Simulation summary

Within r²SCAN, Ba2MgGa3Al4 (P-4m2, tetragonal) is found to have a volume-normalized absorption cross section of a small nanosphere in water (400–700 nm) of 11 μm²/μm³ and a volume-normalized absorption cross section of a small nanosphere in water (700–1350 nm) of 4.8 μm²/μm³.